DFT results

Li2Cu3O4 (C2/m, No. 12); r2SCAN+U; total spin moment: 0.00 μB per formula unit
RbAg2AsS4 (I-42m, No. 121); DFT (r2SCAN); total spin moment: 0.00 μB per formula unit
YSc2Zr2 (P4/mbm); DFT (r2SCAN); total spin moment: 0.00 μB per formula unit
Sc2Ir5B3 (P4/mbm); DFT (r2SCAN); total spin moment: 0.00 μB per formula unit
Ta3O7 (I-4m2, No. 119); DFT (r2SCAN); total spin moment: 0.00 μB per formula unit
Hf5Ta2N10 (C2/m); DFT (r2SCAN); total spin moment: 0.00 μB per formula unit
Sr24Hf5ZrO36 (P-3, No. 147); DFT (r2SCAN); total spin moment: 0.00 μB per formula unit
VNi5As (P4/mmm, No. 123); DFT (PBEsol) (remark: another spin order may be lower); total spin moment: 0.86 μB per formula unit
RbLuSn2O6 (C2/m, No. 12); DFT (r2SCAN); total spin moment: 0.00 μB per formula unit
KFeS2 (R-3c); DFT (r2SCAN); total spin moment: 0.00 μB per formula unit
Co2InGe (Fm-3m, No. 225); DFT (PBEsol); total spin moment: 1.27 μB per formula unit
Li2BaS2 (I4/mmm, No. 139); r2SCANh; total spin moment: 0.00 μB per formula unit